{"formula": "BaLaAuTe₃(130)", "sg": "Cmcm, #63", "case": "top layer Au, then BaTe", "xc": "r2SCAN+rVV10", "tensile surface stress averaged over directions [N/m]": 0.5}
{"formula": "α'-Sr2SiO4", "sg": "Pnma", "xc": "r2SCAN", "gap slope with pressure [meV/GPa]": 80.1, "calculated gap slope with log volume [eV]": -6.95, "calculated least direct gap slope with log volume [eV]": -6.95, "hydrostatic bulk modulus [GPa]": 86.7}
{"formula": "Pb₂CdI₆", "sg": "P-31m, #162", "case": "1.5 GPa", "xc": "PBEsol+D3", "calculated smallest direct gap [eV]": 2.267}
{"formula": "Ta₄Mo₃", "sg": "R3m, #160", "xc": "r2SCAN", "lattice constant a [Å]": 4.569, "lattice constant c [Å]": 19.56, "density [g/cm³]": 14.25, "mean distance to the nearest neighbour [Å]": 2.740, "shortest distance between two atoms [Å]": 2.702}
{"formula": "Li₄Y₃NpTe₈", "sg": "R-3m, #166", "xc": "r2SCAN+rVV10", "electrons per atom (filled shells, Y 4d)": 1.8, "electrons per atom (filled shells, Np 6d)": 2.1, "electrons per atom (filled shells, Np 5f)": 4.2, "band centre from the valence band top (filled shells, Np 5f) [eV]": -0.76, "electrons per atom (filled shells, Te 5s)": 1.7, "band centre from the valence band top (filled shells, Te 5s) [eV]": -10.86}
{"formula": "TlUCl5", "sg": "C2/c", "xc": "r2SCAN+U", "electrons per atom (filled shells, Cl 3p)": 5.3, "band centre from the valence band top (filled shells, Cl 3p) [eV]": -2.26}
{"formula": "K₂PtPaO₆", "sg": "Fm-3m, #225", "xc": "r2SCAN", "unscreened plasma energy of free electrons [eV]": 2.43, "lowest plasmon [eV]": 1.01, "interband onset [eV]": 3.49, "width of clear window above plasmon [eV]": 2.47, "sunlight absorbed by an opaque piece [%]": 80, "daylight through a 10 nm film [%]": 94}
{"formula": "ordered CdSiP₀.₅Sb₀.₅As", "sg": "C2, #5", "case": "[010] axis strained uniaxially by -1%", "xc": "HSE06", "longest distance from Cd to its first shell of neighbours [Å]": 2.789, "mean transverse strain [%]": 0.346}
{"formula": "V₄WFe", "sg": "Cmmm, #65", "xc": "LDA", "density of states within about 0.2 eV of the Fermi level [states/eV per atom]": 0.568}
{"formula": "BaCdBe2Cl8", "sg": "R-3", "xc": "r2SCAN shifted to the HSE06 gap", "refractive index at long wavelengths": 1.79, "electronic permittivity": 3.20, "refractive index at 589 nm": 1.81, "birefringence at long wavelengths": 0.000, "birefringence at 589 nm": 0.000, "Abbe number": 44}
{"formula": "UTiF6", "sg": "Immm", "xc": "HSE06", "sizes of the largest moments within atomic spheres (U) [μB]": 2.47, "sizes of the largest moments within atomic spheres (Ti) [μB]": 0.74}
{"formula": "wurtzite AlP", "sg": "P63mc", "xc": "r2SCAN+rVV10", "shear modulus [GPa]": 49, "Young's modulus [GPa]": 125}